We ran HSE06 on the complex formed by substitutional S on the O site and substitutional Sn on the Ga site (SO–SnGa) in monoclinic gallium sesquioxide (remark: S_O–Sn_Ga(+5) may not be converged; S_O(+4) may not be converged; the host may rearrange around S_O(+4)) and found that its binding energy E$_b$ for Fermi level at the host's own trapped hole's level (energy released on pairing) is -1.81 eV.
When the complex formed by substitutional In on the Hf site and substitutional Y on the Hf site (InHf–YHf) in monoclinic hafnium(IV) oxide is calculated with r²SCAN, the binding energy E$_b$ for (In$_{\mathrm{Hf}}$-Y$_{\mathrm{Hf}}$)′′ from In$_{\mathrm{Hf}}$′ + Y$_{\mathrm{Hf}}$′ (energy released on pairing) is -0.16 eV.